Simulation summary

| crystal | space group | theory | result |
|---|---|---|---|
| CuAu-ordered InGaP2 | - | BEEF-vdW | unit cell volume 94.97 Å³; number of formula units Z 1 |
| cubic AuSnBi | #215 | MACE-MPA-0 (machine-learned potential) | volume of the unit cell (12 atoms) 334.9 Å³ |
| trigonal Sc9In3O2 | #164 | DFT-r2SCAN | volume of the conventional unit cell (14 atoms) 268.0 Å³ |
| Zr4VMoC2N2 | Pmma | DFT-r2SCAN | unit-cell volume 262.6 Å³; number of formula units Z 2 |
| monoclinic SnGe5Se5Te | #10 | DFT-PBEsol | conventional cell volume 275.2 Å³; number of formula units Z 1 |
| rhombohedral YUO4 | #166 | DFT-PBE | unit cell volume (hexagonal axes, 18 atoms) 232.0 Å³ |
| Sr2BiTaO6 | R-3 | DFT-r2SCAN | cell volume V (hexagonal axes, Z = 3) 446.5 Å³ |
| catangasite (Ca3Ga3TaSi2O14) | - | vdW-DF-cx | unit cell volume (Z = 1) 283.1 Å³ |